Calculations on the (11-1) surface of Zr2Ta3Ge4 in P21/c with DFT (r2SCAN) yield a surface energy per unit area of 1.82 J m-2.
Calculations on Ti$_6$GaSi in P$\bar{6}$m2, hexagonal with WC yield a calculated bandgap of 0.00 eV.
Calculations on Ag$_2$HgGeTe$_4$ in I$\bar{4}$2m, tetragonal with r2SCAN+rVV10 yield a net magnetic moment μ of 0.00 μB/atom.
Calculations on Ba$_5$PdP in P2$_1$/m, monoclinic with r2SCAN+rVV10 yield a distance to the convex hull of 52 meV/atom, an E$_{coh}$ of 3.32 eV per atom and a density of 4.15 g/cc.
Calculations on Be$_2$PN$_3$ in Cmc2$_1$, orthorhombic (at p = 10 GPa) with r2SCAN+D3(BJ) yield a static relative permittivity of 8.2.
With DFT (r2SCAN), we obtain for Ba4Mg3Ag2 in C2/m a density of electronic states at ε$_F$ of 0.76 per eV per atom.
Calculations on Sc$_4$InGaN$_6$ in C2/m, monoclinic with DFT-PBEsol yield a lowest ω$_{opt}$(Γ) (< 0 if imaginary) of 110.6 cm-1, an average high-frequency dielectric constant of 9.715 and a static refractive index n(0) averaged over directions of 3.117.
With r2SCAN with HSE06's shift, we obtain for amorphous Si$_{26}$As$_{21}$Se$_{53}$ (remark: a learned potential made the glass; this method failed a lab check: Tauc gap, between like materials) a calculated E$_{Tauc}$ of 2.061 eV.
With DFT (r2SCAN), we obtain for Ba3SrSn2O6 in P-3m1 a volume of 20.1 A^3/atom.
With DFT (r2SCAN), we obtain for half-Heusler ErNiSb (-1% (110) biaxial strain) an electronic density of states near the Fermi level (within about 0.2 eV) of 1.946 states/eV per atom, an avg. Fermi velocity v$_F$ of 0.160 10⁵ m/s, an electron spin polarization in an energy window around E$_F$ of -99.20 %, a largest on-site spin moment of 2.948 Bohr magnetons, a strain energy of 2.539 meV/atom and a mean in-plane stress σ$_∥$ (positive = tensile) of -2.092 GPa.
Calculations on Ti$_4$Mo$_3$Pt in Pmmm, orthorhombic with DFT (r2SCAN) yield a ρλ product along the least favorable axis of 10.5 ×10⁻¹⁶ Ω m².
With r2SCAN+rVV10 with HSE06 band edges, we obtain for the Ia$\bar{3}$ lutetium oxide (100)/P3$_1$21 germanium dioxide (10$\bar{1}$1) heterointerface a valence-band offset (film minus the substrate) of 1.68 eV and a conduction-band offset (film minus the substrate) of 1.97 eV.
Calculations on P4/nmm BaHCl(001) on I-42m Ag2BaGeS4(001) with r2SCAN+rVV10 with HSE06 band edges yield a valence-band offset (film minus the substrate) of -1.09 eV and a conduction-band offset (film minus the substrate) of 1.72 eV.
Calculations on ZnMg$_3$S$_3$Se in R3m, rhombohedral with HSE06+BSE yield a refractive index at λ = 589 nm from the Bethe–Salpeter equation of 2.323.
Calculations on YPtSn2 in Cmcm with DFT (r2SCAN) yield an unscreened free-carrier plasma energy ħω_p of 4.18 eV, a smallest principal Drude plasma energy ħω_p of 2.65 eV, a lowest plasmon energy ħω_pl of 13.70 eV, an α$_s$ (opaque sample) of 44 %, a daylight transmittance of a 10 nm film of 25 % and a hyperbolic bandwidth of 0.00 eV.
Calculations on In$_6$SnBi$_2$ in C2/m, monoclinic with r2SCAN+rVV10 yield an unscreened free-carrier plasma energy ħω_p of 5.98 eV, a smallest principal Drude plasma energy ħω_p of 5.13 eV, a lowest plasmon energy ħω_pl of 11.71 eV, a plasmonic quality factor −ε$_1$/ε$_2$ at 633 nm of 1.2, an α$_s$ (opaque sample) of 19 % and a daylight transmittance of a 10 nm film of 14 %.
Calculations on the I4$_1$/a strontium molybdate (001)/P$\bar{3}$m1 SrMg$_2$As$_2$(0001) heterointerface with r2SCAN+rVV10 with HSE06 band edges yield a valence-band offset (film minus the substrate) of -4.14 eV and a conduction-band offset (film minus the substrate) of -0.818 eV.
With r2SCAN+rVV10, we obtain for Y$_2$CoC in Immm, orthorhombic a maximum local spin magnetic moment μ$_{spin}$ within a sphere of 1.10 Bohr magnetons.
Calculations on a neutral Te vacancy in Cu2CdSnTe4 in I-42m (Te-rich) with r2SCAN+rVV10 yield a change in net magnetic moment of 0.0 Bohr magnetons.
Calculations on the WMoSi$_2$(1 1 0) surface in P4mm, tetragonal (11.2 Å thick film) with DFT-PBEsol yield an E$_{vac}$ − E$_F$ of 4.58 eV.
Calculations on Tl$_3$LaO$_6$ in P2$_1$/m, monoclinic (gap: HSE06, wavelength: 589, thickness: 500) with r2SCAN with independent particles and HSE06's gap yield a variation of the optical absorption onset with polarisation of 0.43 eV, an abs. coeff. (589 nm) of 4.56 per μm, a theoretical maximum solar cell efficiency for a film 500 nm thick of 24.8 % and an electronic contribution to the relative permittivity at the independent-particle level of 6.04.
With DFT (r2SCAN), we obtain for Sc$_2$TiIr$_3$ in Cmmm, orthorhombic a volume-normalized absorption cross section of a small nanosphere in water (400–700 nm) of 14 μm²/μm³ and a volume-normalized absorption cross section of a small nanosphere in water (700–1350 nm) of 5.7 μm²/μm³.
With a learned potential, we obtain for amorphous Ge$_{29}$As$_{13}$Sb$_{13}$Te$_{45}$ a density of 5.478 g/cc, a number density of atoms of 31.706 atoms/nm³ and a mean number of nearest neighbours per atom of 3.052.
With DFT (LDA), we obtain for AlInWO6 in P312 an electron effective mass of 0.95 m0.
Calculations on L12 TaIr$_3$ with DFT (r2SCAN) yield an electronic density of states near the Fermi level (within about 0.2 eV) of 0.309 states/eV per atom, an avg. Fermi velocity v$_F$ of 6.701 10⁵ m/s, a Drude plasma energy ħω_p averaged over directions of 5.364 eV and a bulk resistivity × MFP, directional mean of 13.86 10⁻¹⁶ Ω m².
With DFT (r2SCAN), we obtain for the rhombohedral dichromium triselenide(0001) surface (Cr termination above 3 Se and, on the other side, 3 Se termination above Cr) an average surface energy of 0.72 J m-2 and a tensile surface stress averaged over both faces and all in-plane directions of 0.3 N/m.
Calculations on Na$_2$ScFeO$_4$ in P2/m, monoclinic with PBEsol+DMFT yield a highest long-lived on-site d-electron moment in the paramagnetic (PM) phase of 4.730 Bohr magnetons and a largest instantaneous d-electron local moment of 4.755 Bohr magnetons.
Calculations on Zr$_2$(PO$_4$)$_3$ in R$\bar{3}$c, rhombohedral with DFT (r2SCAN) yield a net magnetic moment μ of 0.06 μB/atom.
Calculations on AlHf$_3$N$_2$ in P6$_3$/mmc, hexagonal with DFT (r2SCAN) yield a surface energy γ of the lowest-energy face in its most stable termination at the nitrogen-rich limit of 1.81 J m-2 and an electron work function for the energetically most favorable surface orientation and termination in the nitrogen-rich limit of 3.41 eV.
Calculations on Sr$_2$AlSbTe$_5$ in Cmc2$_1$, orthorhombic (evaluated at temperature T = 300 K) with r2SCAN+rVV10 yield a κ$_{ph}$ ∥ a of 1.6 W m-1 K-1, a κ$_L$,b of 0.52 W m-1 K-1 and a phonon thermal conductivity parallel to c of 0.69 W m-1 K-1.
Calculations on RuInO$_4$ in P2$_1$/c, monoclinic (+3% (001) biaxial strain) with DFT-PBEsol (remark: doubtful) yield a volume of 12.0 A^3/atom.
Calculations on CaLaPTe in R3m (on the lattice of CaLaAsTe) with hybrid DFT (HSE06) yield a calculated direct gap E$_g$,dir of 2.193 eV.